Simulation summary

orthorhombic PtRh4 [Immm] / r²SCAN / intraband plasma frequency 8.61 eV / Fermi-surface rms average of vF 5.43 ×10⁵ m/s / ρ0λ product 3.84 ×10⁻¹⁶ Ω m² / minimum plasma frequency 8.22 eV / largest intraband plasma frequency 8.96 eV / resistivity × MFP along the best axis 3.50 ×10⁻¹⁶ Ω m²
Ag2SnAsTe4 [P2/m] / r2SCAN+rVV10 / intraband plasma frequency 3.69 eV / Fermi-surface rms average of vF 8.24 ×10⁵ m/s / ρ0λ product 30.9 ×10⁻¹⁶ Ω m² / minimum plasma frequency 3.45 eV / largest intraband plasma frequency 3.90 eV / resistivity × MFP along the best axis 28.5 ×10⁻¹⁶ Ω m²
monoclinic Ga6Rh [C2/c] / r²SCAN / intraband plasma frequency 4.93 eV / Fermi-surface rms average of vF 6.79 ×10⁵ m/s / ρ0λ product 15.1 ×10⁻¹⁶ Ω m² / minimum plasma frequency 4.23 eV / largest intraband plasma frequency 5.41 eV / resistivity × MFP along the best axis 13.0 ×10⁻¹⁶ Ω m²
orthorhombic La4As3S [Cmmm] / r2SCAN+rVV10 / intraband plasma frequency 3.35 eV / Fermi-surface rms average of vF 6.87 ×10⁵ m/s / ρ0λ product 30.3 ×10⁻¹⁶ Ω m² / minimum plasma frequency 3.33 eV / largest intraband plasma frequency 3.38 eV / resistivity × MFP along the best axis 29.7 ×10⁻¹⁶ Ω m²
tetragonal SnZrHf2 [P4/mmm] / r²SCAN / intraband plasma frequency 3.73 eV / Fermi-surface rms average of vF 3.80 ×10⁵ m/s / ρ0λ product 14.4 ×10⁻¹⁶ Ω m² / minimum plasma frequency 3.60 eV / largest intraband plasma frequency 3.79 eV / resistivity × MFP along the best axis 14.3 ×10⁻¹⁶ Ω m²
tetragonal Cu2ScSr [P4/mmm] / r²SCAN / intraband plasma frequency 4.43 eV / Fermi-surface rms average of vF 4.13 ×10⁵ m/s / ρ0λ product 10.9 ×10⁻¹⁶ Ω m² / minimum plasma frequency 3.76 eV / largest intraband plasma frequency 4.73 eV / resistivity × MFP along the best axis 9.64 ×10⁻¹⁶ Ω m²
orthorhombic AlY2 [Cmcm] / r²SCAN / intraband plasma frequency 3.35 eV / Fermi-surface rms average of vF 3.79 ×10⁵ m/s / ρ0λ product 17.3 ×10⁻¹⁶ Ω m² / minimum plasma frequency 2.51 eV / largest intraband plasma frequency 3.86 eV / resistivity × MFP along the best axis 13.5 ×10⁻¹⁶ Ω m²
LaYMg6 [R-3m] / r²SCAN / intraband plasma frequency 3.85 eV / Fermi-surface rms average of vF 5.63 ×10⁵ m/s / ρ0λ product 19.3 ×10⁻¹⁶ Ω m² / minimum plasma frequency 3.75 eV / largest intraband plasma frequency 4.04 eV / resistivity × MFP along the best axis 17.6 ×10⁻¹⁶ Ω m²
orthorhombic Pd2BaGe3 [Cmcm] / r²SCAN / intraband plasma frequency 3.30 eV / Fermi-surface rms average of vF 4.09 ×10⁵ m/s / ρ0λ product 19.7 ×10⁻¹⁶ Ω m² / minimum plasma frequency 3.09 eV / largest intraband plasma frequency 3.41 eV / resistivity × MFP along the best axis 18.8 ×10⁻¹⁶ Ω m²
tetragonal ZnMnZr2 [P4/mmm] / r²SCAN / intraband plasma frequency 3.67 eV / Fermi-surface rms average of vF 3.62 ×10⁵ m/s / ρ0λ product 14.0 ×10⁻¹⁶ Ω m² / minimum plasma frequency 2.31 eV / largest intraband plasma frequency 4.19 eV / resistivity × MFP along the best axis 10.8 ×10⁻¹⁶ Ω m²
orthorhombic Ga4CoLa [Cmcm] / r²SCAN / intraband plasma frequency 4.25 eV / Fermi-surface rms average of vF 5.87 ×10⁵ m/s / ρ0λ product 16.9 ×10⁻¹⁶ Ω m² / minimum plasma frequency 2.67 eV / largest intraband plasma frequency 5.37 eV / resistivity × MFP along the best axis 10.3 ×10⁻¹⁶ Ω m²
tetragonal ZnAuLaSr [P4mm] / r²SCAN / intraband plasma frequency 3.61 eV / Fermi-surface rms average of vF 4.69 ×10⁵ m/s / ρ0λ product 18.3 ×10⁻¹⁶ Ω m² / minimum plasma frequency 2.39 eV / largest intraband plasma frequency 4.08 eV / resistivity × MFP along the best axis 14.4 ×10⁻¹⁶ Ω m²
cubic AlRhCoMn [F-43m] / r²SCAN / intraband plasma frequency 3.85 eV / Fermi-surface rms average of vF 4.75 ×10⁵ m/s / ρ0λ product 16.0 ×10⁻¹⁶ Ω m²
orthorhombic Al2PtSr [Cmcm] / r²SCAN / intraband plasma frequency 4.29 eV / Fermi-surface rms average of vF 5.98 ×10⁵ m/s / ρ0λ product 17.0 ×10⁻¹⁶ Ω m² / minimum plasma frequency 3.39 eV / largest intraband plasma frequency 4.77 eV / resistivity × MFP along the best axis 14.2 ×10⁻¹⁶ Ω m²
cubic Zn4NbHf [F-43m] / r²SCAN / intraband plasma frequency 2.65 eV / Fermi-surface rms average of vF 2.76 ×10⁵ m/s / ρ0λ product 21.4 ×10⁻¹⁶ Ω m²
Sc2Rh5B4 [Fmmm] / r²SCAN / intraband plasma frequency 3.20 eV / Fermi-surface rms average of vF 3.93 ×10⁵ m/s / ρ0λ product 20.3 ×10⁻¹⁶ Ω m² / minimum plasma frequency 2.63 eV / largest intraband plasma frequency 3.57 eV / resistivity × MFP along the best axis 15.6 ×10⁻¹⁶ Ω m²
tetragonal Co4MgScB4 [P4/mmm] / r²SCAN / intraband plasma frequency 3.54 eV / Fermi-surface rms average of vF 3.14 ×10⁵ m/s / ρ0λ product 13.7 ×10⁻¹⁶ Ω m² / minimum plasma frequency 3.48 eV / largest intraband plasma frequency 3.65 eV / resistivity × MFP along the best axis 13.2 ×10⁻¹⁶ Ω m²
Y4Pt2O [P21/m] / r²SCAN / intraband plasma frequency 2.18 eV / Fermi-surface rms average of vF 2.47 ×10⁵ m/s / ρ0λ product 28.3 ×10⁻¹⁶ Ω m² / minimum plasma frequency 1.68 eV / largest intraband plasma frequency 2.53 eV / resistivity × MFP along the best axis 21.1 ×10⁻¹⁶ Ω m²
tetragonal Ni2BaSi2 [I4/mmm] / r²SCAN / intraband plasma frequency 4.84 eV / Fermi-surface rms average of vF 6.10 ×10⁵ m/s / ρ0λ product 13.3 ×10⁻¹⁶ Ω m² / minimum plasma frequency 3.45 eV / largest intraband plasma frequency 5.40 eV / resistivity × MFP along the best axis 10.6 ×10⁻¹⁶ Ω m²
tetragonal Pd4Mg3Si [I4/mmm] / r²SCAN / intraband plasma frequency 6.50 eV / Fermi-surface rms average of vF 8.06 ×10⁵ m/s / ρ0λ product 9.85 ×10⁻¹⁶ Ω m² / minimum plasma frequency 6.39 eV / largest intraband plasma frequency 6.72 eV / resistivity × MFP along the best axis 9.61 ×10⁻¹⁶ Ω m²
Sc6C3Se2 [C2/m] / r²SCAN / intraband plasma frequency 2.15 eV / Fermi-surface rms average of vF 2.84 ×10⁵ m/s / ρ0λ product 33.8 ×10⁻¹⁶ Ω m² / minimum plasma frequency 1.67 eV / largest intraband plasma frequency 2.46 eV / resistivity × MFP along the best axis 27.0 ×10⁻¹⁶ Ω m²
orthorhombic InZnCuTi [Pmmm] / r²SCAN / intraband plasma frequency 3.14 eV / Fermi-surface rms average of vF 4.02 ×10⁵ m/s / ρ0λ product 22.6 ×10⁻¹⁶ Ω m² / minimum plasma frequency 2.90 eV / largest intraband plasma frequency 3.40 eV / resistivity × MFP along the best axis 18.8 ×10⁻¹⁶ Ω m²
cubic AuRhSr2Ba6 [Fm-3m] / r²SCAN / intraband plasma frequency 2.28 eV / Fermi-surface rms average of vF 3.75 ×10⁵ m/s / ρ0λ product 36.8 ×10⁻¹⁶ Ω m²
hexagonal PtRh3Ru3 [P63/m] / r²SCAN / intraband plasma frequency 4.28 eV / Fermi-surface rms average of vF 2.80 ×10⁵ m/s / ρ0λ product 8.34 ×10⁻¹⁶ Ω m² / minimum plasma frequency 3.21 eV / largest intraband plasma frequency 5.85 eV / resistivity × MFP along the best axis 4.53 ×10⁻¹⁶ Ω m²
orthorhombic Pt2Pd5Mg [Pbam] / r²SCAN / intraband plasma frequency 4.16 eV / Fermi-surface rms average of vF 2.82 ×10⁵ m/s / ρ0λ product 10.1 ×10⁻¹⁶ Ω m² / minimum plasma frequency 3.75 eV / largest intraband plasma frequency 4.70 eV / resistivity × MFP along the best axis 8.68 ×10⁻¹⁶ Ω m²
LiY2Ir [Fm-3m] / r²SCAN / intraband plasma frequency 4.36 eV / Fermi-surface rms average of vF 5.50 ×10⁵ m/s / ρ0λ product 14.3 ×10⁻¹⁶ Ω m²
orthorhombic Ga3Pt2Sr3 [Cmcm] / r²SCAN / intraband plasma frequency 3.00 eV / Fermi-surface rms average of vF 4.11 ×10⁵ m/s / ρ0λ product 24.2 ×10⁻¹⁶ Ω m² / minimum plasma frequency 1.73 eV / largest intraband plasma frequency 4.41 eV / resistivity × MFP along the best axis 11.3 ×10⁻¹⁶ Ω m²
monoclinic Sn7Ga4Ba3 [C2/m] / r²SCAN / intraband plasma frequency 3.69 eV / Fermi-surface rms average of vF 6.71 ×10⁵ m/s / ρ0λ product 26.9 ×10⁻¹⁶ Ω m² / minimum plasma frequency 1.95 eV / largest intraband plasma frequency 4.53 eV / resistivity × MFP along the best axis 19.5 ×10⁻¹⁶ Ω m²
Ti2MoZn [P4/mmm] / r²SCAN / intraband plasma frequency 4.50 eV / Fermi-surface rms average of vF 3.59 ×10⁵ m/s / ρ0λ product 9.36 ×10⁻¹⁶ Ω m² / minimum plasma frequency 3.89 eV / largest intraband plasma frequency 4.77 eV / resistivity × MFP along the best axis 8.39 ×10⁻¹⁶ Ω m²
orthorhombic Sn2Mg5Ca [Immm] / r²SCAN / intraband plasma frequency 2.93 eV / Fermi-surface rms average of vF 5.05 ×10⁵ m/s / ρ0λ product 31.1 ×10⁻¹⁶ Ω m² / minimum plasma frequency 2.58 eV / largest intraband plasma frequency 3.26 eV / resistivity × MFP along the best axis 25.5 ×10⁻¹⁶ Ω m²
hexagonal InCa2 [P63/mmc] / r²SCAN / intraband plasma frequency 2.94 eV / Fermi-surface rms average of vF 2.98 ×10⁵ m/s / ρ0λ product 18.3 ×10⁻¹⁶ Ω m² / minimum plasma frequency 2.38 eV / largest intraband plasma frequency 3.83 eV / resistivity × MFP along the best axis 11.1 ×10⁻¹⁶ Ω m²
tetragonal SnLaCa2N [P4/mmm] / r²SCAN / intraband plasma frequency 0.84 eV / Fermi-surface rms average of vF 5.26 ×10⁵ m/s / ρ0λ product 390 ×10⁻¹⁶ Ω m² / minimum plasma frequency 0.43 eV / largest intraband plasma frequency 0.98 eV / resistivity × MFP along the best axis 296 ×10⁻¹⁶ Ω m²